Computed values

Within DFT-PBEsol, trigonal MgZnTe₂ [P3m1, trigonal] (remark: doubtful) is found to have a cell volume (4 atoms) of 122.5 Å³ and a volume per atom of 30.61 Å³.
orthorhombic Ba₅SrPd [Immm, orthorhombic] was studied in DFT (r2SCAN), where its volume of the unit cell equals 800.2 Å³ and its number of atoms in the cell equals 14.
orthorhombic Co₃AlCu₃ [Imm2, orthorhombic] was studied in PET-OMat-S (machine-learned potential), where its unit cell volume (14 atoms) equals 164.1 Å³.
cubic CdZnIn₄O₈ [F-43m, cubic] was studied in SevenNet-0 (machine-learned potential), where its conventional cell volume (56 atoms) equals 778.4 Å³.
rhombohedral CaCdSn₂O₆ [R3, rhombohedral] was studied in DFT-PBEsol, where its cell volume (hexagonal axes) equals 409.2 Å³ and its number of formula units Z equals 3.
hexagonal Zr₆FeGaSn [P-6, hexagonal] was studied in PET-OMAD-S (machine-learned potential), where its conventional cell volume (Z = 1) equals 179.1 Å³.
orthorhombic Sc₃CoP₂ [Pnma, orthorhombic] was studied in DFT (r2SCAN), where its unit cell volume (Z = 4) equals 401.8 Å³.
Rb2LiBaCl5 [Cmc21] was studied in r2SCAN+rVV10, where its unit-cell volume equals 989.6 Å³ and its number of atoms in the cell equals 36.
monoclinic BeSiAsP [Cc, monoclinic] was studied in DFT (r2SCAN), where its volume of the unit cell (16 atoms) equals 284.5 Å³ and its volume per atom equals 17.78 Å³.
orthorhombic MgCdZn₂S₄ [Amm2, orthorhombic] was studied in DFT (r2SCAN), where its unit cell volume equals 364.9 Å³ and its number of formula units Z equals 2.
Within r2SCAN+U, tetragonal PbMn₃O₄ [I-42m, tetragonal] is found to have a unit cell volume (Z = 2) of 238.4 Å³ and a volume per atom of 14.90 Å³.
Within r2SCAN+U+rVV10, tetragonal HgNi₂O₄ [I4₁/amd, tetragonal] is found to have a conventional cell volume (Z = 4) of 310.8 Å³.
orthorhombic MoNbSe₄ [Pmma, orthorhombic] was studied in r2SCAN+D3(BJ), where its conventional cell volume (12 atoms) equals 254.7 Å³ and its volume per atom equals 21.23 Å³.
triclinic CuScBrI₃ [P1, triclinic] was studied in rVV10, where its conventional cell volume (Z = 1) equals 216.1 Å³.
Within r2SCAN+rVV10, BaAg2PbS3 [P21/c] is found to have a conventional cell volume (Z = 4) of 702.8 Å³.
tetragonal YSc₂InN [P4/mmm, tetragonal] was studied in DFT (r2SCAN), where its volume of the unit cell (Z = 1) equals 96.64 Å³.
Within DFT-PBEsol, KSn2AsBr2 [P-6m2] is found to have a unit-cell volume (Z = 1) of 179.3 Å³.
Within HSE03, γ′-Ni₃Al is found to have a unit-cell volume of 44.58 Å³, a number of formula units Z of 1 and a volume per atom of 11.14 Å³.
Li2MgGeS4 [I-4] was studied in r2SCAN+SOC, where its volume of the conventional unit cell (16 atoms) equals 334.6 Å³.
Within PET-OMat-S (machine-learned potential), Zr2PtSi2 [P4/mbm] is found to have a conventional cell volume (Z = 2) of 169.6 Å³.
tetragonal SrAu₂Al₂ [P4/nmm, tetragonal] was studied in DFT (r2SCAN), where its volume of the conventional unit cell equals 212.2 Å³ and its number of formula units Z equals 2.
Within PBE+D3(BJ), CuS2 [Pnnm] is found to have a cell volume V of 95.62 Å³ and a number of formula units Z of 2.
Within DFT-PBEsol, NaCl-type RbBr is found to have a volume of the unit cell (8 atoms) of 321.1 Å³ and a volume per atom of 40.14 Å³.
rhombohedral Bi₆O₈Te [R-3, rhombohedral] was studied in MACE-MPA-0 (machine-learned potential), where its unit-cell volume (hexagonal axes, 45 atoms) equals 959.9 Å³ and its volume per atom equals 21.33 Å³.
triclinic N₂H₈S₂O₅ [P1, triclinic] was studied in r2SCAN+D4, where its unit cell volume equals 166.9 Å³, its number of formula units Z equals 1 and its volume per atom equals 9.820 Å³.
Within DFT (r2SCAN), tetragonal InTlBi₂ [I-42d, tetragonal] is found to have a unit cell volume (16 atoms) of 637.9 Å³ and a volume per atom of 39.87 Å³.
orthorhombic CsPbBr₃ [Cmcm, orthorhombic] was studied in DFT-PBEsol, where its cell volume V (Z = 4) equals 744.3 Å³.
Sn7S5Se2 [R-3m] was studied in DFT (r2SCAN), where its cell volume V (hexagonal axes) equals 1061 Å³ and its number of atoms in the cell equals 42.
hexagonal TiTaAlC [P-6m2, hexagonal] was studied in DFT-PBEsol, where its unit cell volume (16 atoms) equals 221.5 Å³.
rhombohedral KLi₂ThP₂ [R-3m, rhombohedral] was studied in DFT (r2SCAN), where its unit cell volume (hexagonal axes) equals 904.7 Å³, its number of formula units Z equals 6 and its volume per atom equals 25.13 Å³.
Within SevenNet-l3i5 (machine-learned potential), Na6Cl5Br [Cmmm] is found to have a cell volume of 571.3 Å³ and a number of atoms in the cell of 24.
Within r2SCAN+rVV10, rhombohedral LuAuTe₂ [R-3m, rhombohedral] is found to have a conventional cell volume (hexagonal axes) of 330.5 Å³, a number of formula units Z of 3 and a volume per atom of 27.54 Å³.